Computed values

With r2SCAN, we obtain for La2GeSi3 (space group Pmm2) a L* of 81, a color coordinate a* of -1, a b* (CIELAB color) of 6 and a C*_ab of 6.